Au$_5$AgBa$_8$ (space group I$\bar{4}$, no. 82) by r2SCAN → states at Fermi level with spin-orbit coupling 0.85 per eV per atom
RbDyS$_2$(10$\bar{1}$4)/Cu$_2$HgSiTe$_4$(110) heterostructure by r2SCAN+rVV10 with HSE06 band edges (remark: 4f levels left out) → valence offset (film less substrate) -1.10 eV, conduction offset (film less substrate) 1.35 eV
CdLaCsO$_3$ (space group P2$_1$/m, no. 11) by r2SCAN shifted to the HSE06 gap → refractive index at long wavelengths 1.87, electronic permittivity 3.50, refractive index at 589 nm 1.92, birefringence at long wavelengths 0.148, birefringence at 589 nm 0.168, Abbe number 24
Rb$_5$Sb$_2$Br$_2$ (space group Cmce, no. 64) by r2SCAN+rVV10 → field gradient Vzz (Sb) -29.3 ×10²¹ V/m², field gradient's asymmetry (Sb) 0.92, quadrupole coupling size (Sb) 384 MHz, highest NQR line (Sb) 103 MHz, field gradient Vzz (Br) 0.57 ×10²¹ V/m², field gradient's asymmetry (Br) 0.47
Ti3Fe8In (space group R3m) by r2SCAN → electrons per atom (filled shells, Ti 3d) 2.9, band centre from the Fermi level (filled shells, Ti 3d) -1.92 eV, electrons per atom (filled shells, Fe 3d) 6.8, band centre from the Fermi level (filled shells, Fe 3d) -2.55 eV, electrons per atom (filled shells, In 5s) 1.3, band centre from the Fermi level (filled shells, In 5s) -6.74 eV
Ba7In2Se6F8 (space group C2/m), holes by r2SCAN + SOC → Seebeck coefficient at 600 K (doping 1e+18 per cm³) 629 μV/K, Seebeck coefficient at 600 K (doping 1e+19 per cm³) 431 μV/K, Seebeck coefficient at 600 K (doping 1e+20 per cm³) 237 μV/K, Seebeck coefficient at 600 K (doping 1e+21 per cm³) 87 μV/K
InYS$_3$ (space group P2$_1$/m, no. 11) by r2SCAN → net moment 0.0 μB per atom
Zn$_5$RhLa$_2$ (space group Cmcm, no. 63) by r2SCAN → interband ε2 (0.5 eV) 111, interband ε2 (0.75 eV) 74, interband ε2 (1 eV) 59, interband ε2 (1.25 eV) 40, interband ε2 (1.5 eV) 26, interband ε2 (2 eV) 17